First-principles data

Compound, Space group, Method, Result
Tl2HgNpI6, R3, r²SCAN+rVV10, site moments (Np) 3.17 μB
La6CBi2, Fm-3m, r²SCAN+rVV10, site moments (La) 0.12 μB
La2Fe17C2, C2/m, r2SCAN, site moments (La) -0.20 μB; site moments (C) -0.21 μB
Zr2FeAl3, R-3m, r2SCAN, site moments (Zr) -0.28 μB; site moments (Fe) 2.60 μB
delafossite EuCuO2, -, r2SCAN, site moments (Eu) 6.06 μB; site moments (Cu) -0.09 μB; site moments (O) -0.08 μB
LiPuSe2, R-3m, r2SCAN, site moments (Pu) 4.82 μB; site moments (Se) -0.07 μB
La6NiAg2, P21/c, r2SCAN, site moments (Ni) 0.04 μB
Mn3V(PO4)6, R3, r²SCAN+U, site moments (V) 0.05 μB